First-principles data

| formula | space group | functional | unit cell volume [Å³] | number of formula units Z |
|---|---|---|---|---|
| KAlS₂ | #119 | r²SCAN | 180.8 | 2 |